Computed values

When Y2ZrO5 (space group Pnma) is calculated with DD-RSH-CAM with spin-orbit coupling, the calculated energy band gap is 5.68 eV.
When Zr2PdSb (space group P21/m) is calculated with DFT-r2SCAN, the absolute value of the nuclear quadrupole coupling constant of antimony is 54.5 MHz and the highest zero-field quadrupole resonance frequency of the Sb nuclei is 15.3 MHz.
We ran HSE06 with spin–orbit coupling on free holes in tellurium(IV) oxide (TeO$_2$) (space group Fdd2) and found that its thermoelectric power (TEP) at 900 K with doping of 1e+18 per cubic centimetre is 830 μV/K, its thermoelectric power (TEP) at 900 K with doping of 1e+19 per cubic centimetre is 632 μV/K, its thermoelectric power (TEP) at 900 K with doping of 1e+20 per cubic centimetre is 434 μV/K and its thermoelectric power (TEP) at 900 K with doping of 1e+21 per cubic centimetre is 235 μV/K.
When Na$_2$TlOsBr$_8$ (space group P2/m) is calculated with r2SCAN+rVV10, the ⟨V$_{Bader}$⟩(Na) is 9.3 Å^3, the ⟨V$_{Bader}$⟩(Tl) is 22.2 Å^3, the ⟨V$_{Bader}$⟩(Os) is 16.0 Å^3 and the ⟨V$_{Bader}$⟩(Br) is 35.5 Å^3.
We ran DFT-r2SCAN on interstitial B in thortveitite-type Sc2Ge2O7 (space group C2/m) and found that its change in cell volume induced by one extra boron atom is 1.0 Å^3 and its difference in total cell magnetic moment (with minus without one interstitial B atom) is 1 Bohr magnetons.
We ran r2SCAN+U on Na3CeY2O6 (space group C2/m) and found that its Ce 5d electron count per atom (filled states) is 1.3, its DOS-weighted average of E − E$_{VBM}$ over occupied Ce 5d states is -4.91 eV, its Ce 4f electron count per atom (filled states) is 1.2, its DOS-weighted average of E − E$_{VBM}$ over occupied Ce 4f states is -0.51 eV, its Y 4d electron count per atom (filled states) is 1.2 and its DOS-weighted average of E − E$_{VBM}$ over occupied Y 4d states is -4.82 eV.
When tetragonal Nb2V2GeSi (space group #99) is calculated with DFT-r2SCAN, the G-modulus is 70.9 GPa, the tensile modulus is 189 GPa, the transverse contraction ratio is 0.33, the theoretical density is 7.17 g/cm^3, the bulk modulus (K) is 190 GPa and the universal anisotropy factor A$_U$ is 14.
We ran r2SCAN+rVV10 on Pr2O2IBr (space group P4mm) and found that its effective mass of electrons is 1.00 m₀.